DFT results

Compound, Space group, System, Theory, Result, lab value
ScMo2O7F, "P2/c, no. 13", -, r²SCAN, phonon contribution to the entropy (T = 50 K) 11 J/(mol K); phonon contribution to the entropy (T = 100 K) 48 J/(mol K); phonon contribution to the entropy (T = 200 K) 133 J/(mol K); phonon contribution to the entropy (T = 298 K) 206 J/(mol K); phonon contribution to the entropy (T = 600 K) 366 J/(mol K); phonon contribution to the entropy (T = 1000 K) 498 J/(mol K), -
TiTe2, "P6_3mc, no. 186", "2D slab, 1-layer", PBEsol+DMFT, electronic specific-heat coefficient γ 4.533 mJ/(mol K²), -
alpha-MoB2, -, -1.5% biaxial strain parallel to (11-20), PBEsol+DMFT, electronic specific-heat coefficient γ 3.930 mJ/(mol K²), unstrained MoB2 (phase not stated): Sommerfeld coefficient = 3.39 mJ/(mol K²)
Rb3TlIn2O6, C2/m, -, r²SCAN, phonon contribution to the entropy (T = 50 K) 35 J/(mol K); phonon contribution to the entropy (T = 100 K) 108 J/(mol K); phonon contribution to the entropy (T = 200 K) 238 J/(mol K); phonon contribution to the entropy (T = 298 K) 336 J/(mol K); phonon contribution to the entropy (T = 600 K) 530 J/(mol K); phonon contribution to the entropy (T = 1000 K) 679 J/(mol K), -
cubic AlSb, -, -, "a learned potential, harmonic, at constant volume, without any electrons' part, on a structure that the potential relaxed and DFT didn't", "lattice specific heat Cv at 298 K (harmonic phonons, ML potential) 45.2 J/(mol K)", heat capacity = 11.07 cal/(mol K) (298 K)
TmBi, Fm-3m, -, r²SCAN+rVV10, phonon contribution to the entropy (T = 50 K) 17.8 J/(mol K); phonon contribution to the entropy (T = 100 K) 43.4 J/(mol K); phonon contribution to the entropy (T = 200 K) 75.2 J/(mol K); phonon contribution to the entropy (T = 298 K) 94.6 J/(mol K); phonon contribution to the entropy (T = 600 K) 129.2 J/(mol K); phonon contribution to the entropy (T = 1000 K) 154.6 J/(mol K), -
Sr2AuGe, "P4/mmm, no. 123", -, r²SCAN, energy above hull (E_hull) 106 meV/atom; atomization energy per atom 3.39 eV atom⁻¹; density of states at the Fermi level 0.47 per eV per atom; band-structure Sommerfeld coefficient γ_band 4.40 mJ/(mol K²); D_calc 6.61 g/cm³; DFT+SOC formation energy -0.654 eV atom⁻¹, -
ZrTa2N, "I4/mmm, no. 139", -, "r²SCAN, harmonic", "ω_upper/ω_lower of the lowest phonon gap (r2SCAN, 1 if none) 1.86; r2SCAN ZPE 45.5 meV/atom; r2SCAN vibrational entropy at 298 K 110.8 J/(mol K)", -
URuAsO, "P4/nmm, no. 129", -, r²SCAN, energy above hull (E_hull) 0.0 meV/atom; atomization energy per atom 6.18 eV atom⁻¹; density of states at the Fermi level 0.40 per eV per atom; band-structure Sommerfeld coefficient γ_band 3.72 mJ/(mol K²); D_calc 10.94 g/cm³; DFT+SOC formation energy -1.810 eV atom⁻¹, -
Sc4Cu2AuGa, "R-3m, no. 166", -, r²SCAN, energy above hull (E_hull) 13 meV/atom; atomization energy per atom 4.30 eV atom⁻¹; density of states at the Fermi level 0.62 per eV per atom; band-structure Sommerfeld coefficient γ_band 11.68 mJ/(mol K²); D_calc 6.60 g/cm³; DFT+SOC formation energy -0.547 eV atom⁻¹, -
LaPtInGa2, "P4/nmm, no. 129", -, r²SCAN, energy above hull (E_hull) 0.0 meV/atom; atomization energy per atom 4.41 eV atom⁻¹; density of states at the Fermi level 0.38 per eV per atom; band-structure Sommerfeld coefficient γ_band 4.55 mJ/(mol K²); D_calc 9.06 g/cm³; DFT+SOC formation energy -0.870 eV atom⁻¹, -
Ag4Co, "Ibam, no. 72", +1.5% axial strain along [100] at fixed cross-section, PBEsol+DMFT, electronic specific-heat coefficient γ 104.45 mJ/(mol K²), -